HSE06 hybrid DFT run on Rb2NiPd3F12 (C2, #5) finished: calculated electronic band gap = 2.51 eV